| Formula | Space group | Theory | Result |
|---|---|---|---|
| Sn4Te3Se | Pm-3m | MACE-MPA-0 (machine-learned potential) | unit cell volume (8 atoms) 252.1 Å³; volume per atom 31.51 Å³ |
| Hf3CN2 | P-3m1 | PET-OMat-S (machine-learned potential) | unit cell volume 71.83 Å³; number of atoms in the cell 6 |
| Cs2NaNbSe4 | I-42m | PBEsol | unit cell volume (16 atoms) 540.7 Å³; volume per atom 33.79 Å³ |
| PtPdCo4 | F-43m | r2SCAN | unit cell volume (Z = 4) 298.0 Å³; volume per atom 12.42 Å³ |
| Pb2TiNbO6 | P4/mmm | MACE-MPA-0 (machine-learned potential) | unit cell volume 132.9 Å³; number of formula units Z 1 |
| Cs2GeF2BrCl3 | Fmm2 | HSE06 | unit cell volume 1105 Å³; number of formula units Z 4 |
| Mo3Mn3IrAu | Pm | LDA | unit cell volume (8 atoms) 106.6 Å³ |
| NaLiTaNbO6 | R3 | MACE-MPA-0 (machine-learned potential) | unit cell volume (hexagonal axes, 30 atoms) 354.9 Å³ |